Calculated properties

When the strontium vanadium oxide Sr2V2O7 (#2) (temperature: 300 K) is calculated with r²SCAN, the median heat-carrier MFP is 13 nm, the median group velocity vg of the heat carriers is 2.6 km s⁻¹ and the thermal-conductivity-weighted median phonon lifetime is 4.5 ps.

When the barium manganese niobium oxide Ba3MnNb2O9 (#164) (temperature: 300 K) is calculated with r2SCAN+U, the median heat-carrier MFP is 10 nm, the median group velocity vg of the heat carriers is 2.7 km s⁻¹ and the thermal-conductivity-weighted median phonon lifetime is 4.6 ps.

We ran r²SCAN on the magnesium zinc oxide Mg31ZnO32 (#221) (temperature: 300 K) and found that its median heat-carrier MFP is 220 nm, its median group velocity vg of the heat carriers is 6.2 km s⁻¹ and its thermal-conductivity-weighted median phonon lifetime is 38 ps.

When PdSiS3 (#12) (temperature: 600 K) is calculated with r2SCAN+rVV10, the median heat-carrier MFP is 27 nm, the median group velocity vg of the heat carriers is 3.0 km s⁻¹ and the thermal-conductivity-weighted median phonon lifetime is 8.0 ps.